Calculated properties

At the derived from HSE06, and from the study of self-trapping (r²SCAN, with the carrier's self-interaction removed), with any spin-orbit correction level, MoTaKO$_6$ [Cc] shows a calculated self-trapped electron level above the VBM (any SOC correction included in the gap) of 1.07 eV.

According to derived from HSE06, and from the study of self-trapping (r²SCAN, with the carrier's self-interaction removed), with any spin-orbit correction, V$_2$Na$_4$O$_7$ [P2$_1$2$_1$2$_1$] has a calculated self-trapped electron level above the VBM (any SOC correction included in the gap) of 3.17 eV.

At the derived from HSE06, and from the study of self-trapping (r²SCAN, with the carrier's self-interaction removed), with any spin-orbit correction level, silver(I) tellurite [P2$_1$/c] shows a calculated self-trapped electron level above the VBM (any SOC correction included in the gap) of 1.95 eV.